compound & symmetry & method & E$_{f}$ [eV/atom] & measured \\
\hline
Ca$_{2}$N & R$\bar{3}$m & revPBE+D3 & -0.8 & - \\
C15 ZrZn2 & Fd-3m & PBE+D3 & -0.3 & formation enthalpy -148 kJ/mol (298 K) \\
ZnYAsO & R$\bar{3}$m & r2SCAN & -2.0 & - \\
orthorhombic ZnSb & Pbca & HSE06 & -0.1 & formation enthalpy -4.552 kcal/mol (298 K) \\